cubic perovskite TiSrO₃; PET-OMat-S+D3(BJ) (machine-learned potential); cell volume 60.05 Å³; number of atoms in the cell 5